| compound | theory | remark | Cahill-Watson-Pohl minimum thermal conductivity at T = 300 K [W/m·K] | κ$_{min}$ (Cahill-Pohl, high-T limit) [W/m·K] | longitudinal wave velocity [km/s] | shear wave speed [km/s] |
|---|---|---|---|---|---|---|
| Al$_{0.66}$Zr$_{0.34}$O$_{1.67}$ glass | r²SCAN+rVV10 | a learned potential made the glass | 1.3 | 1.5 | 6.83 | 3.65 |
| SiAlO$_{x}$N$_{y}$ glass (Si:Al = 75:25, O:N = 49:51) | r²SCAN+rVV10 | a learned potential made the glass | 1.5 | 2.0 | 8.63 | 4.94 |
| Si–C–N glass (23 at.% Si, 59 at.% C and 18 at.% N, mass density 2.581 g cm⁻³) | r²SCAN+rVV10 | a learned potential made the glass | 1.7 | 2.7 | 10.8 | 6.28 |
| Ge$_{0.11}$Te$_{0.71}$Se$_{0.18}$ glass | r²SCAN+rVV10 | a learned potential made the glass; its conductivities tend to be high | 0.23 | 0.24 | 2.16 | 1.18 |
| Si-H-N glass (19 at.% H and 16 at.% N, balance Si, mass density 2.004 g cm⁻³) | r²SCAN+rVV10 | a learned potential made the glass | 1.1 | 1.3 | 6.82 | 4.15 |
| In$_{0.46}$Sn$_{0.31}$Si$_{0.17}$Ge$_{0.06}$O$_{1.77}$ glass | r²SCAN+rVV10 | a learned potential made the glass | 0.91 | 1.0 | 5.01 | 2.53 |
| Hf$_{0.88}$Ti$_{0.12}$O$_{2}$ glass | r²SCAN+rVV10 | a learned potential made the glass | 0.95 | 1.1 | 4.91 | 2.55 |
| Ga$_{0.79}$Si$_{0.21}$O$_{1.605}$ glass | r²SCAN+rVV10 | a learned potential made the glass | 1.0 | 1.2 | 5.43 | 2.87 |